Simulation summary

[r2SCAN+D4] triclinic Cl3 Ga1 S3 Se3 [No. 2]: cell volume V (20 atoms) = 564.2 Å³
[PET-MAD-S 1.6 (machine-learned potential)] monoclinic Al1 B2 N3 [No. 8]: volume of the conventional unit cell = 107.1 Å³, number of atoms in the cell = 12, volume per atom = 8.926 Å³
[LDA] hexagonal As1 C2 Sb1 Ta4 [No. 187]: cell volume V (Z = 1) = 116.2 Å³, volume per atom = 14.52 Å³
[r2SCAN] monoclinic Mo3 Nb1 Ta1 Ti1 [No. 10]: volume of the unit cell (Z = 2) = 197.7 Å³, volume per atom = 16.48 Å³